| Formula | Symmetry | System | Functional | Remark | Result |
|---|---|---|---|---|---|
| monoclinic Ag8Al2P | C2/m, no. 12 | - | GGA-PBEsol | - | volume per atom 17 Å³/atom |
| rhombohedral AgAuCl2 | R-3m, no. 166 | - | HSEsol, of the electrons alone, at long wavelengths | - | n_max − n_min 0.285; index of refraction 1.951 |
| monoclinic F7Sb2 | P21/m, no. 11 | - | r2SCAN+rVV10 | - | average Sb Bader charge 2.57 e; average F Bader charge -0.74 e |
| orthorhombic ordered K0.5Li0.5C | Pmmn, no. 59 | - | the study of doping limits (r2SCAN, against HSE06's band edges) | - | lowest Fermi level attainable by p-type doping, referenced to the VBM 2.75 eV; n-type doping limit (E_CBM − EF) 0.77 eV |
| Zr3Zn3N | Fd-3m | N 1s core level | HSE | - | binding energy with respect to EF 396.61 eV |
| a-Te76Sb13S6Ge5 | - | - | r2SCAN+rVV10 | a learned potential made the glass; its conductivities tend to be high | Cahill minimum lattice thermal conductivity at 300 K 0.24 W m⁻¹ K⁻¹; high-temperature amorphous limit of thermal conductivity (Cahill–Pohl) 0.24 W m⁻¹ K⁻¹; vL 2.23 km s⁻¹; shear wave speed 1.24 km s⁻¹ |
| orthorhombic BaN4ZnZr2 | Cmcm, no. 63 | electrons in the conduction band | HSE06 with spin–orbit coupling | - | thermoelectric power (TEP) at 900 K with doping of 1e+18 per cubic centimetre -562 μV K⁻¹; thermoelectric power (TEP) at 900 K with doping of 1e+19 per cubic centimetre -365 μV K⁻¹; thermoelectric power (TEP) at 900 K with doping of 1e+20 per cubic centimetre -180 μV K⁻¹ |
| tetragonal silver indium telluride | I-42d, no. 122 | Bi_Te center, 1 in 16 | GGA-PBEsol | doubtful: the moment doesn't fit the electron count, so bands are partly filled on this k-mesh | net spin magnetic moment per cell 0.681 μB; largest on-site spin moment 0.142 μB |